Q: What does r2SCAN give for tetragonal IrNi4 (space group No. 87)?
A: The dNN(Ni–Ni) is 2.49 Å and the minimum nickel–iridium bond distance d_min is 2.52 Å.

Task: estimate the r2SCAN+rVV10 result for the Ag2F(01-11) [P-3m1]/HfO2(111) [Fm-3m] interface (remark: this method failed a lab check: work of separation).
Answer: work of separation 1.17 J/m2

Task: estimate the PBEsol result for trigonal Al2C2MoTa3 (space group No. 156).
Answer: frequency of the lowest Γ-point optical mode (negative values denote imaginary frequencies) 67.45 cm-1, phonon-limited basal-plane resistivity at 300 K 12.79 uOhm cm, electron-phonon coupling strength λ 0.294 and electron mean free path λ (300 K) 8.883 nm

Task: estimate the r2SCAN result for monoclinic Li2O13Ti6 (space group No. 12).
Answer: constant-volume specific heat capacity at 298 K 0.754 J/g·K

Task: estimate the r2SCAN result for orthorhombic AlSeY2 (space group No. 63).
Answer: unscreened intraband plasma energy 3.00 eV, minimum principal-axis bare plasma energy ħω_p,min 2.29 eV, lowest-energy plasmon 14.83 eV, localized surface plasmon resonance quality factor −ε1/ε2 at 633 nm 0.01, αs (opaque sample) 52 % and luminous transmittance of a 10 nm thick film 43 %

Task: estimate the HSE06 result for Na vacancy in KNa2O(OH) (space group I4mm) (remark: further charges may be stable).
Answer: (0/1-) acceptor level above the valence band 0.78 eV and (0/1-) acceptor level below the conduction band 3.06 eV

Task: estimate the HSE06 result for a copper atom occupying a silicon lattice site (site 2 of 2) in kyanite (Al2O5Si) (space group No. 2) (site fraction 1/8).
Answer: theoretical max. energy gap near EF 5.176 eV, theoretical energy gap between occupied and unoccupied states 1.838 eV, total spin moment ms of the cell 3 Bohr magnetons and maximum local spin moment 1.120 Bohr magnetons
When undoped Al2O5Si (kyanite, P-1) is measured, the band gap is 9.4 eV (300 K, normal-incidence specular reflectance).

Q: What does r2SCAN+rVV10 give for the V3B2(100) [P4/mbm]/SrTiO3(110) [Pm-3m] interface (remark: this method failed a lab check: work of separation)?
A: The work of separation is 2.84 J/m2.

Task: estimate the HSE06 result for Sr5Ca3Mn6Fe2O24 (space group Pm).
Answer: largest sphere-integrated Fe moment magnitude 3.46 Bohr magnetons and largest sphere-integrated Mn moment magnitude 2.67 Bohr magnetons

Task: estimate the r2SCAN result for orthorhombic KN5 (space group No. 62).
Answer: u_rms(K) along a at 298 K 0.174 Å, root mean square displacement (RMSD) of K along the crystallographic b axis at 298 K 0.151 Å, rms displacement of K along c at 298 K 0.172 Å, u_rms(N) along a at 298 K 0.198 Å, root mean square displacement (RMSD) of N along the crystallographic b axis at 298 K 0.171 Å and rms displacement of N along c at 298 K 0.194 Å

Task: estimate the r2SCAN result for monoclinic Ag5Au6Zn (space group No. 12).
Answer: interband ε2 at 3 eV 5.5 and interband ε2 at 5 eV 4.3

Q: What does r2SCAN give for tetragonal Cu2Se4SnZn (space group No. 121)?
A: The density of electronic states at εF is 0.004 per eV per atom.

Task: estimate the r2SCAN result for Ca2La2MgTi3O12 (space group P1).
Answer: G 92.0 GPa, tensile modulus 231 GPa, Poisson's ratio (μ) 0.26, ρ_calc 5.08 g/cc, bulk modulus 158 GPa and universal anisotropic index 0.13

Task: estimate the WC result for a (10-10) film of As2In2Mg (thickness: approx. 10 Å, indexing: ordered cell, substitution: Tl for outermost In).
Answer: theoretical energy band gap 0.00 eV

Q: What does HSE06 + SOC give for holes in GaVO4 (space group C2/m)?
A: The 900 K Seebeck coefficient when doped to 1e+18 carriers per cubic centimeter is 838 μV K⁻¹, the 900 K Seebeck coefficient when doped to 1e+19 carriers per cubic centimeter is 640 μV K⁻¹, the 900 K Seebeck coefficient when doped to 1e+20 carriers per cubic centimeter is 442 μV K⁻¹ and the 900 K Seebeck coefficient when doped to 1e+21 carriers per cubic centimeter is 245 μV K⁻¹.

Task: estimate the r2SCAN result for WNi3Pt12 (space group P4/mmm).
Answer: ΔEf -0.13 eV per atom

Q: What does rev-vdW-DF2 give for monoclinic Ge2MnSe4 (space group No. 12) (moments aligned in the same direction)?
A: The V/N is 22.0 Å3/atom.

Task: estimate the r2SCAN+rVV10 result for triclinic C12H19BO4 (space group No. 2).
Answer: O 2p orbital occupancy per atom 4.6 and mean energy of the filled oxygen 2p states measured from the valence band edge -4.96 eV

Task: estimate the r2SCAN+U result for CsCoPdF6 (space group Imma).
Answer: conduction-band density-of-states effective mass 8.9 m₀, effective density of states at the conduction band edge at 300 K 6.7e+20 cm⁻³, energy offset of the next same-spin conduction band 0.45 eV, effective hole mass 3.3 m₀, hole DOS effective mass 6.0 m₀ and valence band effective density of states Nv at 300 K 3.7e+20 cm⁻³

Task: estimate the DD-RSH-CAM result for a lithium atom occupying a calcium lattice site in monoclinic Ca2O6SbSc (space group No. 14) (remark: further charges may be stable).
Answer: (0/1-) acceptor level above the valence band 2.03 eV and (0/1-) acceptor level below the conduction band 5.46 eV

Task: estimate the r2SCAN result for LiZr5P6 (space group C2/m).
Answer: Zr 4d orbital occupancy per atom 3.0, P 3p orbital occupancy per atom 3.9 and centroid of the occupied P 3p PDOS (EF = 0) -3.53 eV

Task: estimate the r2SCAN result for tetragonal MoP (space group No. 109).
Answer: resistivity ρa at T = 300 K 30 uOhm cm and resistivity parallel to c at 300 K 24 uOhm cm

Q: What does HSE12 give for tetragonal Cl4KTl (space group No. 88) (biaxially strained by +4.5% in the (100) plane)?
A: The theoretical minimum direct energy gap is 4.216 eV.

Q: What does HSE06 + SOC give for holes in Zr2ON2 (space group P1)?
A: The 900 K Seebeck coefficient when doped to 1e+18 carriers per cubic centimeter is 716 μV K⁻¹, the 900 K Seebeck coefficient when doped to 1e+19 carriers per cubic centimeter is 518 μV K⁻¹, the 900 K Seebeck coefficient when doped to 1e+20 carriers per cubic centimeter is 320 μV K⁻¹ and the 900 K Seebeck coefficient when doped to 1e+21 carriers per cubic centimeter is 127 μV K⁻¹.

Q: What does r2SCAN+rVV10 give for orthorhombic Si2Te (space group No. 63) (temperature: 300 K)?
A: The frequency at 50% cumulative lattice thermal conductivity is 73 cm-1 and the frequency at 90% cumulative lattice thermal conductivity is 194 cm-1.

Q: What does r2SCAN with HSE06 band edges give for largely disordered AlBe on amorphous ZrO2 with 2 O/nm² between them (remark: a learned potential made the glass; doubtful)?
A: The barrier height ΦBp is 4.318 eV.

Q: What does r2SCAN give for tetragonal AuGa2LaPt (space group No. 129)?
A: The L* is 80, the CIELAB a* (+ red, − green) is -1, the CIELAB yellow-blue coordinate b* is 13 and the chroma C* is 13.

Q: What does r2SCAN+rVV10 give for the SmRh(110) [Pm-3m]/AlSb(110) [F-43m] interface (remark: this method failed a lab check: work of separation)?
A: The work of separation is 2.08 J/m2.

Q: What does PBEsol+DMFT give for tetragonal ordered MoGe0.5Si1.5 (space group No. 129)?
A: The largest lasting magnetic moment of any d shell in the paramagnetic regime is 0.052 Bohr magnetons, the maximum equal-time d-shell moment is 1.682 Bohr magnetons and the quasiparticle mass enhancement is 1.059.

Task: estimate the r2SCAN result for orthorhombic InMn2Zr2 (space group No. 65).
Answer: volume-normalized absorption cross section of a small nanosphere in water (400–700 nm) 15 μm²/μm³ and volume-normalized absorption cross section of a small nanosphere in water (700–1350 nm) 5.0 μm²/μm³

Q: What does r2SCAN give for PdGeTe (space group P213)?
A: The elastic stiffness constant C11 is 180 GPa, the elastic stiffness constant C12 is 54.1 GPa and the elastic stiffness constant C44 is 32.5 GPa.

Q: What does r2SCAN+rVV10 give for triclinic Cl3RbS (space group No. 2)?
A: The conduction-band density-of-states effective mass is 8.9 m₀, the effective density of states at the conduction band edge at 300 K is 6.6e+20 cm⁻³, the energy separation between the two lowest conduction bands is 0.12 eV, the effective hole mass is 3.5 m₀, the hole DOS effective mass is 3.3 m₀ and the valence band effective density of states Nv at 300 K is 1.5e+20 cm⁻³.